Ag1 As1 Cu2 Te4 in I-42m / r2SCAN+rVV10 / mean vibrational wavenumber of the Ag sublattice 84 cm^-1 / mean vibrational wavenumber of the Cu sublattice 134 cm^-1 / mean vibrational wavenumber of the As sublattice 162 cm^-1 / mean vibrational wavenumber of the Te sublattice 109 cm^-1
As1 Ba2 Mg1 P1 in Cmc2_1 / HSE06+SOC / σ/τ (undoped, 900 K) 0.0011 ×10¹⁸ per Ω m s
In3 Ru1 in P4_2/mnm, p-type conduction / r2SCAN+SOC (remark: The undoped crystal's own electrons and holes change the coefficient by 10 μV/K or more up to 10¹⁹ per cm³ at 600 K and up to 10²⁰ at 900 K, and the second set's often at heavier doping and lower temperature too. Those values hang on the gap, and on giving electrons and holes the same relaxation time. HSE06 gives these bands a gap of 0.56 eV) / largest ratio of power factor to scattering time at room temperature 9.2 ×10¹⁰ W/(m K² s) / largest ratio of power factor to scattering time at 600 K 27 ×10¹⁰ W/(m K² s) / largest ratio of power factor to scattering time at 900 K 42 ×10¹⁰ W/(m K² s)
C4 Si1 Ta2 W1 in P3m1, (0001) in-plane biaxial strain of +0.8% / GGA-PBEsol / lowest q = 0 optical phonon frequency ν_opt (minus sign if imaginary) 54.48 cm^-1
alpha-Zn2V2O7 in C2/c, -1.5% uniaxial strain along [001], other dimensions held / SevenNet-0+D3(BJ) (machine-learned potential) / strain energy Es 1.259 meV atom⁻¹ / uniaxial normal stress (compression negative) -1.996 GPa
ordered Rb0.5Na0.5AgSe in C2/m / r2SCAN+D3(BJ)-ATM / formation energy from the elements -0.6 eV per atom
Mg2Cu3SbO6 in R-3c / MACE-MPA-0+D3(BJ) (machine-learned potential) (remark: without LO-TO splitting) / highest-frequency Γ mode without LO–TO splitting 685 cm^-1
Bi1 Cl6 Cu2 in C2 / r2SCAN+U+rVV10 / spontaneous magnetization 0.053 T
orthorhombic In4Se3(010)/cubic ZnAl2O4(100) interface / r2SCAN+rVV10 / shortest distance across the interface 2.09 Å / interface dipole Δ -1.46 eV
C54-TiSi2(311) contact on Si(111) with Te_Si at the interface, 1.3·10¹⁴ at./cm² / HSE06 hybrid DFT (remark: an idealized interface; the same calculation in r2SCAN failed its lab check) / electron barrier change due to interface doping, ΦBn(doped) − ΦBn(clean) -0.18 eV
Ca1 O6 Ra2 W1 in Fm-3m / r2SCAN meta-GGA / me* 0.84 m₀
Ga1 Ge1 Na1 O4 in I-4 / G0W0+BSE / EB of the lowest-lying direct exciton 0.863 eV / lowest optically allowed excitonic transition energy 5.997 eV / n(589 nm) with excitonic effects 1.662